ordered Hf0.5Ti1.5P (I4mm, no. 107) | optB88-vdW | cell volume (12 atoms) 186.3 Å³
CaBeS2 (I-42d) | r2SCANh | cell volume 302.4 Å³ | number of formula units Z 4 | volume per atom 18.90 Å³
Sr2YPO6 (Fm-3m) | r²SCAN | cell volume 482.0 Å³ | number of atoms in the cell 40 | volume per atom 12.05 Å³
CsBeCl3 (C2/m, no. 12) | r²SCAN | cell volume (Z = 4) 574.0 Å³ | volume per atom 28.70 Å³